Computed values

TlNdO2 [Fd-3m, no. 227]
functional: r2SCAN+rVV10
mass density: 8.80 g cm⁻³
E_compound − E_competing phases: 143 meV atom⁻¹